InSb2S4I (C2/m) by HSE06+D3 -> volume of the conventional unit cell (32 atoms) 788.2 Å³
In4AuSb (R-3m) by PET-OMat-S (machine-learned potential) -> volume of the conventional unit cell (hexagonal axes, 18 atoms) 518.6 Å³